Computed values

At the r²SCAN level, La2(SeO4)3 [R-3c] shows an electrons per atom (filled shells, La 5d) of 1.0, a band centre from the valence band top (filled shells, La 5d) of -2.85 eV, an electrons per atom (filled shells, La 4f) of 0.2, a band centre from the valence band top (filled shells, La 4f) of -1.81 eV, an electrons per atom (filled shells, Se 4p) of 1.3 and a band centre from the valence band top (filled shells, Se 4p) of -4.92 eV.
According to TM, a two-dimensional (2D) nanosheet of ordered Hf0.6Ti0.4Se2 has a work function of 5.26 eV.
At the r2SCAN+rVV10 level, Br6CuRhTl2 [No. 225] shows a field gradient Vzz (Tl) of 0.00 ×10²¹ V/m², a field gradient Vzz (Cu) of 0.00 ×10²¹ V/m², a field gradient Vzz (Rh) of 0.00 ×10²¹ V/m², a field gradient Vzz (Br) of 43.5 ×10²¹ V/m², a field gradient's asymmetry (Br) of 0.00 and a quadrupole coupling size (Br) of 324 MHz.
According to r²SCAN, TbB12 [Fm-3m] has a bulk modulus of 225 GPa.
According to r2SCAN with HSE06 band edges, Y vacancy in SrY2O4 [Fd-3m] has an emission width at 300 K (electron capture at charge -2) of 0.62 eV.
At the r²SCAN level, WFeRh2 [P4/mmm] shows a states at Fermi level with spin-orbit coupling of 0.42 per eV per atom and a cohesive energy with spin-orbit coupling of 5.78 eV/atom.
According to r2SCAN+SOC, the (11-20) face of GaMg4Pt2Si [No. 187] (4.3 Å slab) (remark: doubtful) has a density of states within about 0.2 eV of the Fermi level of 0.625 states/eV per atom.
According to r²SCAN, Pd3Sc2Y [No. 123] has an elastic constant (C11) of 159 GPa, an elastic constant (C12) of 83.7 GPa, an elastic constant (C13) of 88.8 GPa, an elastic constant (C33) of 165 GPa, an elastic constant (C44) of 35.8 GPa and an elastic constant (C66) of 40.0 GPa.
According to r2SCAN+rVV10, Al2MgSeTe3 [No. 1] has a distance to the next valence band of 0.01 eV.
At the r²SCAN level, AuPtZn4 [No. 12] shows an interband ε2 (3 eV) of 6.3 and an interband ε2 (5 eV) of 4.2.
At the r²SCAN level, Sc3NbO [Pm-3m] shows a shear modulus of 50.3 GPa, a Young's modulus of 130 GPa, a Poisson ratio of 0.29, a density of 4.66 g/cm³, a hydrostatic bulk modulus of 106 GPa and a universal anisotropy index of 1.2.
At the r²SCAN level, Fe2GaMn [No. 123] shows a volume of 12.6 Å³/atom.
At the r2SCAN+U level, MnO5Sr2Ti [No. 46] shows a net magnetic moment of 0.00 μB/atom.
According to r2SCAN+U, CuLaO3 [No. 67] has a formation energy of -2.24 eV/atom.
At the rVV10 level, Ge3S2SeTe3 [R3] shows a density of 5.091 g/cm³, a mean distance to the nearest neighbour of 2.695 Å, a lattice constant a of 6.261 Å, a lattice constant c of 21.44 Å and a mean distance from the Ge site to its 6 nearest neighbours of 2.957 Å.
According to r²SCAN, Y2FeAl3 [P63/mmc] has a formation energy of -0.44 eV/atom.